a Ti3PtGa2(001) slab in P4/mmm (outermost layer Ti, subsurface Pt and, on the other side, outermost layer Ga, subsurface Ti and Ga) was studied in r2SCAN, where its average surface energy of the two slab faces equals 2.25 J/m^2 and its isotropic part of the mean tensile surface stress equals -0.4 N/m.
a CaNi5Si2(011) slab in Immm (outermost layer Ca, subsurface Ni and, on the other side, outermost layer Ni, subsurface Si) was studied in r2SCAN, where its average surface energy of the two slab faces equals 1.83 J/m^2 and its isotropic part of the mean tensile surface stress equals 1.1 N/m.
a HfZr2Si2(110) slab in P4/mbm (outermost layer Zr, subsurface 2 Hf and, on the other side, outermost layer Si, subsurface Zr2Si2) was studied in r2SCAN, where its average surface energy of the two slab faces equals 2.32 J/m^2 and its isotropic part of the mean tensile surface stress equals 2.0 N/m.
an ordered Zr0.5Ti1.5Cu(101) slab in P4mm (outermost layer half a layer of Cu, subsurface Cu and ZrTi and, on the other side, outermost layer half a layer of Cu, subsurface 2 Ti) was studied in r2SCAN, where its average surface energy of the two slab faces equals 2.21 J/m^2 and its isotropic part of the mean tensile surface stress equals 2.1 N/m.
Within r2SCAN+rVV10, a BaMnSb2(101) slab in I4/mmm (outermost layer Sb, subsurface Sb and Mn and, on the other side, outermost layer Sb, subsurface Mn) is found to have an average surface energy of the two slab faces of 0.77 J/m^2 and an isotropic part of the mean tensile surface stress of 0.3 N/m.
an YMgGa(11-21) slab in P-62m (outermost layer MgGa, subsurface Y and, on the other side, outermost layer 2 Ga, subsurface 2 Y) was studied in r2SCAN, where its average surface energy of the two slab faces equals 1.20 J/m^2 and its isotropic part of the mean tensile surface stress equals 0.6 N/m.
Within r2SCAN, the (11-20) surface of YMgPd in P-62m (ending in Mg over 2 Y and, on the other side, ending in 2 Mg over 3 Pd) is found to have an average surface energy of the two slab faces of 1.08 J/m^2 and an isotropic part of the mean tensile surface stress of 1.1 N/m.
The (10-11) surface of SrCuP in P63/mmc (ending in Sr over Cu and, on the other side, ending in Cu over P) was studied in r2SCAN, where its average surface energy of the two slab faces equals 1.09 J/m^2 and its isotropic part of the mean tensile surface stress equals 0.2 N/m.
The (10-10) surface of delta-Ni2Al3 in P-3m1 (ending in Al over NiAl and, on the other side, ending in NiAl over NiAl) was studied in r2SCAN, where its average surface energy of the two slab faces equals 1.98 J/m^2 and its isotropic part of the mean tensile surface stress equals 1.0 N/m.
Within r2SCAN, an A15 Cr3Ge(100) slab (outermost layer Cr, subsurface Cr2Ge and, on the other side, outermost layer Cr2Ge, subsurface Cr) is found to have an average surface energy of the two slab faces of 1.60 J/m^2 and an isotropic part of the mean tensile surface stress of -1.5 N/m.
Within r2SCAN+rVV10, an ordered Ga0.2Al0.8Sb(110) slab in Imm2 (outermost layer Ga, subsurface Sb and, on the other side, outermost layer Sb, subsurface Al, Sb, Al, Sb, Al, Sb and Al) is found to have an average surface energy of the two slab faces of 0.92 J/m^2 and an isotropic part of the mean tensile surface stress of 1.4 N/m.
a Ba2BiCoO6(110) slab in I4/mmm (outermost layer Ba2O2, subsurface BiCoO4 and, on the other side, outermost layer BiCoO4, subsurface Ba2O2) was studied in r2SCAN, where its average surface energy of the two slab faces equals 0.77 J/m^2 and its isotropic part of the mean tensile surface stress equals 0.4 N/m.